formula	symmetry	functional	theoretical band gap E_g [eV]
BaSSeSr	R3m, #160	HSE06	2.98